r2SCAN meta-GGA predicts that CrFe4Pd (F-43m) has a unit cell volume (Z = 4) of 311.8 Å³.

GGA-PBEsol predicts that Hf5InPt4 (C2/m) has a unit cell volume (20 atoms) of 412.6 Å³.

LAK predicts that B11 TiAg (P4/nmm) has a unit cell volume (4 atoms) of 73.56 Å³.

HSE06 hybrid DFT gives β-NaFeO2-type LiGaSe2 a unit cell volume (Z = 4) of 376.3 Å³.

r2SCAN+rVV10 gives Li2CaTeI2 (I4/mmm) a unit cell volume of 349.4 Å³ and a number of atoms in the cell of 12.

GGA-PBEsol gives NaLiSeO4 (F-43m) a unit cell volume (28 atoms) of 518.4 Å³.

GFN1-xTB (tight binding) predicts that SiGe (Cmc21) has a unit cell volume (8 atoms) of 185.3 Å³ and a volume per atom of 23.16 Å³.

rVV10 gives C8H9FN2O3 (P-1) a unit cell volume of 407.3 Å³ and a number of atoms in the cell of 46.

SCAN+rVV10 predicts that MoTa2Se3Te3 (P3m1) has a unit cell volume (9 atoms) of 215.5 Å³.

PBE+D4 predicts that 3R-InSe has a unit cell volume (hexagonal axes) of 353.7 Å³, a number of atoms in the cell of 12 and a volume per atom of 29.48 Å³.

r2SCAN+D3(BJ) gives Na2H11PO8 (Pmn21) a unit cell volume (44 atoms) of 406.2 Å³.

HSE06 hybrid DFT gives normal spinel MgAl2O4 a unit cell volume of 527.0 Å³ and a number of formula units Z of 8.

mBEEF gives PtGe (P4/nmm) a unit cell volume (4 atoms) of 61.91 Å³ and a volume per atom of 15.48 Å³.

GGA-PBEsol predicts that LaPt2ZnSi2 (P-3m1) has a unit cell volume (Z = 1) of 106.3 Å³ and a volume per atom of 17.72 Å³.

PET-MAD-S 1.6 (machine-learned potential) predicts that TiPd5Cu2 (I4/mmm) has a unit cell volume (Z = 2) of 225.8 Å³.

GGA-PBEsol predicts that BaPbTi2O6 (Pmm2) has a unit cell volume (10 atoms) of 125.6 Å³.

PET-OMat-S (machine-learned potential) gives CoAl7 (Fm-3m) a unit cell volume of 479.8 Å³, a number of formula units Z of 4 and a volume per atom of 14.99 Å³.

MACE-MPA-0 (machine-learned potential) predicts that Sr2InSi (C2) has a unit cell volume of 256.7 Å³ and a number of atoms in the cell of 8.

PET-MAD-S 1.6 (machine-learned potential) gives AlNi (R-3m) a unit cell volume (hexagonal axes, 6 atoms) of 73.19 Å³.

GGA-PBEsol gives Al5Ga3As6Sb2 (Cm) a unit cell volume (32 atoms) of 778.1 Å³.

GGA-PBEsol predicts that InAlN2 (P3m1) has a unit cell volume (4 atoms) of 51.59 Å³.

EAM (force field) gives TaFe3 (Fm-3m) a unit cell volume of 193.3 Å³ and a number of formula units Z of 4.

DFT-LDA predicts that Al3P2Sb (P3m1) has a unit cell volume (Z = 1) of 136.7 Å³ and a volume per atom of 22.79 Å³.

PET-MAD-S 1.6 (machine-learned potential) predicts that Mg5S3Se2 (R3m) has a unit cell volume (hexagonal axes) of 723.7 Å³ and a number of formula units Z of 3.